Computed values

[r2SCAN+rVV10 with HSE06 band edges] rhombohedral KLaTe2(0001)/orthorhombic La3TaO7(110) heterointerface: valence offset (film less substrate) = 1.57 eV, conduction offset (film less substrate) = -1.40 eV
[r2SCAN+rVV10 with HSE06 band edges] trigonal SrZn2P2(10-11)/tetragonal Cs2HgO2(110) heterointerface: valence offset (film less substrate) = 2.87 eV, conduction offset (film less substrate) = 0.904 eV
[r2SCAN+rVV10 with HSE06 band edges] P4/nmm BaHBr(001) on Pm-3m SrTiO3(100): valence offset (film less substrate) = 0.79 eV, conduction offset (film less substrate) = 1.54 eV
[r2SCAN+rVV10 with HSE06 band edges] orthorhombic BaZnOS(010)/rhombohedral AlF3(11-20) heterointerface: valence offset (film less substrate) = 6.31 eV, conduction offset (film less substrate) = -1.06 eV
[r2SCAN+rVV10 with HSE06 band edges] hexagonal GaN(10-10)/cubic RbI(100) heterointerface: valence offset (film less substrate) = 0.904 eV, conduction offset (film less substrate) = -0.502 eV
[r2SCAN+rVV10 with HSE06 band edges] monoclinic ZrO2(11-1)/monoclinic TaON(11-1) heterointerface: valence offset (film less substrate) = -1.18 eV, conduction offset (film less substrate) = 0.945 eV
[HSE06] tetragonal ZnGeAs2(101)/tetragonal ZnSiAs2(101) heterointerface, lattice match 2 (remark: not checked against measurements): valence offset (film less substrate) = 0.24 eV, conduction offset (film less substrate) = -0.41 eV
[r2SCAN+rVV10 with HSE06 band edges] I-42d ZnCN2(110) on Fd-3m Si(111): valence offset (film less substrate) = -2.44 eV, conduction offset (film less substrate) = 1.37 eV
[r2SCAN+rVV10 with HSE06 band edges] P4/ncc Sr3SiO5(101) on P-4m2 CdZnTe2(100) [zincblende (110)]: valence offset (film less substrate) = -1.96 eV, conduction offset (film less substrate) = 2.12 eV
[r2SCAN+rVV10 with HSE06 band edges] cubic Mg2Sn(111)/tetragonal SrHCl(001) heterointerface: valence offset (film less substrate) = 4.13 eV, conduction offset (film less substrate) = -0.87 eV
[r2SCAN+rVV10 with HSE06 band edges] perovskite YScO3(001)/tetragonal ZnGeAs2(110) heterointerface: valence offset (film less substrate) = -2.60 eV, conduction offset (film less substrate) = 2.69 eV
[r2SCAN+rVV10 with HSE06 band edges] P-3m1 MgCl2(0001) on F-43m GaP(110): valence offset (film less substrate) = -3.26 eV, conduction offset (film less substrate) = 1.53 eV